DFT results

Ba3Sr7In4 [C2/m] / r2SCAN / unit cell volume 1237 Å³ / number of formula units Z 2
RbAlBiH [P3m1] / MACE-MPA-0 (machine-learned potential) / unit cell volume 115.2 Å³ / number of atoms in the cell 4 / volume per atom 28.81 Å³
VAlSiBO₆ [P2₁/c] / r²SCAN+U / unit cell volume (Z = 4) 355.2 Å³
HfSe₂ [P6₃/mmc] / optB88-vdW / unit cell volume (6 atoms) 153.9 Å³
Ti4In2C [I41/amd] / r2SCAN / unit cell volume 457.0 Å³ / number of formula units Z 4 / volume per atom 16.32 Å³
anhydrite (CaSO4) [Cmcm] / r2SCAN / unit cell volume 303.6 Å³ / number of atoms in the cell 24
PdCoGe [P4/nmm] / AM05 / unit cell volume 78.90 Å³ / number of atoms in the cell 6
Hg₅S₃SeTe [Imm2] / rSCAN / unit cell volume (20 atoms) 572.0 Å³
Hg₃Cu₁₄Si₇Se₂₄ [P1] / r²SCANh / unit cell volume 1042 Å³ / number of formula units Z 1 / volume per atom 21.71 Å³
TlLuS₂ [R3̄m] / PBEsol / unit cell volume (hexagonal axes) 288.4 Å³ / number of formula units Z 3
Cu₂SiSeTe₂ [Cmc2₁] / PBEsol+D3 / unit cell volume (24 atoms) 551.6 Å³
IrRu [P6̄m2] / PBEsol / unit cell volume (2 atoms) 27.40 Å³
B2 RhHo / r2SCAN / unit cell volume 38.62 Å³ / number of formula units Z 1 / volume per atom 19.31 Å³
BaRhCl6 [R-3m] / r2SCAN / unit cell volume (hexagonal axes, Z = 3) 607.7 Å³
CoSn-type PbRh / r²SCAN-L / unit cell volume 128.8 Å³ / number of atoms in the cell 6
Mo7Ag [P4/mmm] / MACE-MPA-0 (machine-learned potential) / unit cell volume 128.3 Å³ / number of atoms in the cell 8 / volume per atom 16.03 Å³
HfRh3 [Pm-3m] / PBEsol / unit cell volume 58.80 Å³ / number of atoms in the cell 4 / volume per atom 14.70 Å³
TiLa₂O₅ [Cmcm] / r2SCAN / unit cell volume 527.4 Å³ / number of formula units Z 4 / volume per atom 16.48 Å³
AgRbBrCl₂ [I4/m] / HSEsol / unit cell volume (Z = 4) 548.0 Å³
Sr2UCuAgS5 [Cm] / PBEsol / unit cell volume (Z = 2) 433.4 Å³
Fe₂MnRu₆Nb₃ [Immm] / PBEsol / unit cell volume (24 atoms) 341.4 Å³
Zn₆Au₃La₂ [P6̄2m] / r2SCAN / unit cell volume 220.7 Å³ / number of formula units Z 1
Ga₃Mg₁₄Sr₂ [R3̄m] / PBEsol / unit cell volume (hexagonal axes, 57 atoms) 1326 Å³
OsBi₃O₇ [P2₁] / r2SCAN / unit cell volume (Z = 2) 318.1 Å³
Ir₃Hf [P6₃/mmc] / r2SCAN / unit cell volume 245.1 Å³ / number of atoms in the cell 16
Sc3InN4 [I4/mmm] / PBEsol / unit cell volume 185.0 Å³ / number of atoms in the cell 16 / volume per atom 11.56 Å³
Ba₃CmSe₇ [Imm2] / r²SCAN+rVV10 / unit cell volume (22 atoms) 685.5 Å³
Ti₂Al₂O₇ [C2/m] / r2SCAN / unit cell volume (44 atoms) 462.9 Å³
Zn₄AgMg [F4̄3m] / r2SCAN / unit cell volume 369.6 Å³ / number of atoms in the cell 24
Be₄NaAs₃ [R3̄m] / PBEsol / unit cell volume (hexagonal axes, Z = 3) 379.3 Å³
K3SbSeS3 [Cmc21] / r2SCAN / unit cell volume 963.5 Å³ / number of formula units Z 4
SnO₂ [I4̄] / PET-OMAD-S (machine-learned potential) / unit cell volume (24 atoms) 544.4 Å³ / volume per atom 22.68 Å³